crystal; space group; method; result
orthorhombic Mg6Ir5Zn; Cmmm; DFT (r2SCAN); "imaginary dielectric function ε2 (interband only) at 0.5 eV 76; imaginary dielectric function ε2 (interband only) at 0.75 eV 56; imaginary dielectric function ε2 (interband only) at 1 eV 38; imaginary dielectric function ε2 (interband only) at 1.25 eV 30; imaginary dielectric function ε2 (interband only) at 1.5 eV 23; imaginary dielectric function ε2 (interband only) at 2 eV 17"
monoclinic LaRhSn3; P2/m; DFT (r2SCAN); "imaginary dielectric function ε2 (interband only) at 3 eV 16; imaginary dielectric function ε2 (interband only) at 5 eV 9.7"
tetragonal Y2Ni2Au; P4/mbm; DFT (r2SCAN); "imaginary dielectric function ε2 (interband only) at 3 eV 9.6; imaginary dielectric function ε2 (interband only) at 5 eV 4.9"
orthorhombic LiNb4O6; Pmmm; DFT (r2SCAN); "imaginary dielectric function ε2 (interband only) at 3 eV 10; imaginary dielectric function ε2 (interband only) at 5 eV 7.3"
orthorhombic Ba2PtAg3; Fmmm; DFT (r2SCAN); "imaginary dielectric function ε2 (interband only) at 3 eV 8.4; imaginary dielectric function ε2 (interband only) at 5 eV 3.9"
tetragonal Ti2Pd9Ge; P4/mmm; DFT (r2SCAN); "imaginary dielectric function ε2 (interband only) at 3 eV 23; imaginary dielectric function ε2 (interband only) at 5 eV 6.6"
K8PbTe6; I-42m; r²SCAN+rVV10; "imaginary dielectric function ε2 (interband only) at 3 eV 4.7; imaginary dielectric function ε2 (interband only) at 5 eV 7.5"
monoclinic TiNb5; C2/m; DFT (r2SCAN); "imaginary dielectric function ε2 (interband only) at 3 eV 18; imaginary dielectric function ε2 (interband only) at 5 eV 16"
Ca2Ag2Ge; C2/m; DFT (r2SCAN); "imaginary dielectric function ε2 (interband only) at 3 eV 6.7; imaginary dielectric function ε2 (interband only) at 5 eV 4.5"
tetragonal BaMg2PtIn; I4mm; DFT (r2SCAN); "imaginary dielectric function ε2 (interband only) at 0.5 eV 84; imaginary dielectric function ε2 (interband only) at 0.75 eV 50; imaginary dielectric function ε2 (interband only) at 1 eV 28; imaginary dielectric function ε2 (interband only) at 1.25 eV 21; imaginary dielectric function ε2 (interband only) at 1.5 eV 19; imaginary dielectric function ε2 (interband only) at 2 eV 10"
B19 WIr; -; DFT (r2SCAN); "imaginary dielectric function ε2 (interband only) at 0.5 eV 17; imaginary dielectric function ε2 (interband only) at 0.75 eV 16; imaginary dielectric function ε2 (interband only) at 1 eV 19; imaginary dielectric function ε2 (interband only) at 1.25 eV 21; imaginary dielectric function ε2 (interband only) at 1.5 eV 21; imaginary dielectric function ε2 (interband only) at 2 eV 18"
AlB2-type ScB2; P6/mmm; DFT (r2SCAN); "imaginary dielectric function ε2 (interband only) at 3 eV 10; imaginary dielectric function ε2 (interband only) at 5 eV 6.9"
rhombohedral BaCa2MgZn4; R-3m; DFT (r2SCAN); "imaginary dielectric function ε2 (interband only) at 0.5 eV 83; imaginary dielectric function ε2 (interband only) at 0.75 eV 59; imaginary dielectric function ε2 (interband only) at 1 eV 40; imaginary dielectric function ε2 (interband only) at 1.25 eV 31; imaginary dielectric function ε2 (interband only) at 1.5 eV 21; imaginary dielectric function ε2 (interband only) at 2 eV 12"
orthorhombic TaNiZn; Pmma; DFT (r2SCAN); "imaginary dielectric function ε2 (interband only) at 0.5 eV 46; imaginary dielectric function ε2 (interband only) at 0.75 eV 41; imaginary dielectric function ε2 (interband only) at 1 eV 41; imaginary dielectric function ε2 (interband only) at 1.25 eV 31; imaginary dielectric function ε2 (interband only) at 1.5 eV 29; imaginary dielectric function ε2 (interband only) at 2 eV 25"
rhombohedral Li(O2)4; R-3m; DFT (r2SCAN); "imaginary dielectric function ε2 (interband only) at 3 eV 1.9; imaginary dielectric function ε2 (interband only) at 5 eV 0.00"
Zr2Rh4Zn3; C2/m; DFT (r2SCAN); "imaginary dielectric function ε2 (interband only) at 3 eV 16; imaginary dielectric function ε2 (interband only) at 5 eV 11"
Zr4PdSn; P4/mcc; DFT (r2SCAN); "imaginary dielectric function ε2 (interband only) at 3 eV 13; imaginary dielectric function ε2 (interband only) at 5 eV 8.8"
rhombohedral ordered Ag3Ga0.5Al0.5; R-3; DFT (r2SCAN); "imaginary dielectric function ε2 (interband only) at 0.5 eV 75; imaginary dielectric function ε2 (interband only) at 0.75 eV 81; imaginary dielectric function ε2 (interband only) at 1 eV 61; imaginary dielectric function ε2 (interband only) at 1.25 eV 35; imaginary dielectric function ε2 (interband only) at 1.5 eV 22; imaginary dielectric function ε2 (interband only) at 2 eV 14"
Ti2WSn; P4/mmm; DFT (r2SCAN); "imaginary dielectric function ε2 (interband only) at 3 eV 18; imaginary dielectric function ε2 (interband only) at 5 eV 11"
hexagonal Lu6FeSb2; P-62m; DFT (r2SCAN); "imaginary dielectric function ε2 (interband only) at 0.5 eV 42; imaginary dielectric function ε2 (interband only) at 0.75 eV 32; imaginary dielectric function ε2 (interband only) at 1 eV 27; imaginary dielectric function ε2 (interband only) at 1.25 eV 24; imaginary dielectric function ε2 (interband only) at 1.5 eV 22; imaginary dielectric function ε2 (interband only) at 2 eV 13"
orthorhombic ZrTaPd4; Cmmm; DFT (r2SCAN); "imaginary dielectric function ε2 (interband only) at 0.5 eV 32; imaginary dielectric function ε2 (interband only) at 0.75 eV 25; imaginary dielectric function ε2 (interband only) at 1 eV 18; imaginary dielectric function ε2 (interband only) at 1.25 eV 12; imaginary dielectric function ε2 (interband only) at 1.5 eV 9.3; imaginary dielectric function ε2 (interband only) at 2 eV 11"
CaLaMg14; P-6m2; DFT (r2SCAN); "imaginary dielectric function ε2 (interband only) at 0.5 eV 190; imaginary dielectric function ε2 (interband only) at 0.75 eV 111; imaginary dielectric function ε2 (interband only) at 1 eV 60; imaginary dielectric function ε2 (interband only) at 1.25 eV 43; imaginary dielectric function ε2 (interband only) at 1.5 eV 29; imaginary dielectric function ε2 (interband only) at 2 eV 11"
tetragonal Rh2ZnSn; P4/mmm; DFT (r2SCAN); "imaginary dielectric function ε2 (interband only) at 3 eV 12; imaginary dielectric function ε2 (interband only) at 5 eV 5.6"
tetragonal Ni2Ir; I4/mmm; DFT (r2SCAN); "imaginary dielectric function ε2 (interband only) at 0.5 eV 97; imaginary dielectric function ε2 (interband only) at 0.75 eV 84; imaginary dielectric function ε2 (interband only) at 1 eV 60; imaginary dielectric function ε2 (interband only) at 1.25 eV 47; imaginary dielectric function ε2 (interband only) at 1.5 eV 37; imaginary dielectric function ε2 (interband only) at 2 eV 26"
tetragonal Ca2Pt3InGa4; P-4m2; DFT (r2SCAN); "imaginary dielectric function ε2 (interband only) at 0.5 eV 63; imaginary dielectric function ε2 (interband only) at 0.75 eV 43; imaginary dielectric function ε2 (interband only) at 1 eV 32; imaginary dielectric function ε2 (interband only) at 1.25 eV 25; imaginary dielectric function ε2 (interband only) at 1.5 eV 22; imaginary dielectric function ε2 (interband only) at 2 eV 12"
GaAlSn; F-43m; DFT (r2SCAN); "imaginary dielectric function ε2 (interband only) at 3 eV 7.7; imaginary dielectric function ε2 (interband only) at 5 eV 3.5"
orthorhombic Ca2Pt3Au4; Fmmm; DFT (r2SCAN); "imaginary dielectric function ε2 (interband only) at 3 eV 11; imaginary dielectric function ε2 (interband only) at 5 eV 5.4"
orthorhombic W2MoAl; Ama2; DFT (r2SCAN); "imaginary dielectric function ε2 (interband only) at 0.5 eV 43; imaginary dielectric function ε2 (interband only) at 0.75 eV 46; imaginary dielectric function ε2 (interband only) at 1 eV 36; imaginary dielectric function ε2 (interband only) at 1.25 eV 39; imaginary dielectric function ε2 (interband only) at 1.5 eV 38; imaginary dielectric function ε2 (interband only) at 2 eV 31"
tetragonal Cu2AuAlS4; I-42m; DFT (r2SCAN); "imaginary dielectric function ε2 (interband only) at 0.5 eV 43; imaginary dielectric function ε2 (interband only) at 0.75 eV 20; imaginary dielectric function ε2 (interband only) at 1 eV 9.5; imaginary dielectric function ε2 (interband only) at 1.25 eV 4.7; imaginary dielectric function ε2 (interband only) at 1.5 eV 2.0; imaginary dielectric function ε2 (interband only) at 2 eV 0.59"
tetragonal Mg12ZnIn3; P4/mmm; DFT (r2SCAN); "imaginary dielectric function ε2 (interband only) at 3 eV 5.5; imaginary dielectric function ε2 (interband only) at 5 eV 0.96"
Mg2Pd3Au3; Pmmm; DFT (r2SCAN); "imaginary dielectric function ε2 (interband only) at 3 eV 9.1; imaginary dielectric function ε2 (interband only) at 5 eV 4.8"
CaPt2In; P63/mmc; DFT (r2SCAN); "imaginary dielectric function ε2 (interband only) at 0.5 eV 75; imaginary dielectric function ε2 (interband only) at 0.75 eV 59; imaginary dielectric function ε2 (interband only) at 1 eV 39; imaginary dielectric function ε2 (interband only) at 1.25 eV 22; imaginary dielectric function ε2 (interband only) at 1.5 eV 15; imaginary dielectric function ε2 (interband only) at 2 eV 11"